Calculated properties

[DFT (r2SCAN)] Mn2RhTe6 (P21/c): bulk modulus = 49 GPa
[hybrid DFT (HSE06)] Mg2BrCl3 (R-3m), Se on Br's site: (+3/+1) CTL above the VBM = 0.38 eV, (+3/+1) CTL below the CBM = 6.14 eV, (+1/0) CTL above the VBM = 1.48 eV, (+1/0) CTL below the CBM = 5.04 eV, (0/-1) CTL above the VBM = 2.61 eV, (0/-1) CTL below the CBM = 3.91 eV